DFT results

formula	symmetry	system	functional	remark	result
CrNbF6	P-1	-	r2SCAN with spin–orbit coupling	-	m_orb(Cr) for M ∥ [−0.95 1 −0.35] -0.034 μ_B; m_orb(Nb) for M ∥ [−0.95 1 −0.35] -0.053 μ_B; m_orb(Cr) for M ∥ [0.55 0.48 1] -0.014 μ_B; m_orb(Nb) for M ∥ [0.55 0.48 1] -0.050 μ_B
LN-type ZnSnO₃	-	(112̄6)-oriented surface	DFT (r2SCAN)	may be polar	specific surface energy 1.64 J/m^2
Cs₂Sr₂IrO₆	C2/m, #12	-	DFT (r2SCAN)	-	Ir-projected spin moment magnitude from a calculation with spin-orbit coupling 1.14 μ_B; O-projected spin moment magnitude from a calculation with spin-orbit coupling 0.17 μ_B
ordered AlP₀.₂₅As₀.₅Sb₀.₂₅	R3m, #160	-	PET-MAD-S 1.6 (machine-learned potential)	-	lowest optical-branch frequency at the BZ center (negative for an imaginary mode) 51.50 1/cm; orientation-averaged phonon thermal conductivity at 300 K 30.73 W/m-K; phonon thermal conductivity perpendicular to the c-axis at 300 K 38.04 W/m-K; isotopically pure lattice thermal conductivity κ_pure at 300 K, averaged over x, y and z 30.98 W/m-K
La₃Rh₂Al₄	C2/m, #12	-	DFT (r2SCAN)	-	DOS at the Fermi level 0.67 per eV per atom
CdI2-type VCl₂	P3̄m1, #164	at T = 600 K	r2SCAN+U+rVV10	-	median v_g of heat-carrying phonons along the direction of lowest κ 1.4 km s⁻¹; median relaxation time τ of the heat carriers in the most thermally resistive direction 9.4 ps
HfSiO₄ covered by Mn	-	-	r2SCAN with HSE06 band edges	a learned potential made the glass; doubtful	hole barrier height 4.384 eV
La3CuN3	P4/mmm	-	DFT-PBEsol	-	lowest optical-branch frequency at the BZ center (negative for an imaginary mode) 88.63 1/cm